HSE06 gives Ga4AlBAs6 (space group P3m1) (+2% biaxial strain in the (11-20) plane) a strain normal to the (11-20) plane of -1.002 %.